DFT results

[r2SCAN] orthorhombic F1 Nb1 O7 Ta2 in Cmmm, no. 65: electron-phonon coupling strength calculated with r2SCAN for 0.1 added electrons per atom = 0.37, logarithmic average phonon frequency ω_log at a doping of 0.1 electrons per atom in r2SCAN = 32.0 meV, r2SCAN-based critical temperature for superconductivity in anisotropic theory under n-type doping of 0.1 electrons per atom = 2.4 K, T_c at 0.1 e/atom electron doping (r2SCAN) = 0.9 K